HSE gives Sr on Ag's site in AgMg2AlSe4 (I-42m) a transition level ε(+1/0) measured from the VBM of 2.86 eV and a transition level ε(+1/0) measured down from the CBM of 0.05 eV.
r²SCAN gives MgNi₆In₅ (No. 12) a volume per atom of 15 Å^3/atom.
HSE gives ScAuPd₄ (No. 216) a formation energy per atom of -0.6 eV/atom.
r²SCAN gives Mo2NiRh9 (P-1) a V_zz at the Mo nucleus of 1.79 ×10²¹ V/m², a quadrupole asymmetry parameter for molybdenum of 0.55, a Mo NQCC (absolute value) of 0.951 MHz, a maximum molybdenum nuclear quadrupole resonance (NQR) frequency of 0.271 MHz, a V_zz at the Ni nucleus of 1.98 ×10²¹ V/m² and a quadrupole asymmetry parameter for nickel of 0.70.